Calculated properties

## WSe2 on GeH
r2SCAN+rVV10 with HSE06 band edges results
remark: this method failed a lab check: barrier for holes
VBM of GeH relative to WSe2: 0.125 eV

## Y5BiTe4 in I4/mmm
r2SCAN+rVV10 results
ε_2^inter(3 eV): 5.1
ε_2^inter(5 eV): 8.8

## PdTeSe in P3m1
r2SCAN+rVV10 results
mean atomic volume: 22.0 Å3/atom

## monoclinic Ge2TeS2 in Cc, No. 9
r2SCAN and r2SCAN+rVV10 results
maximum Pockels coefficient r_max: 20.1 pm/V
maximum n³r: 390 pm/V
max. EO figure of merit n³r/ε_r (ε_r parallel to the field): 37.3 pm/V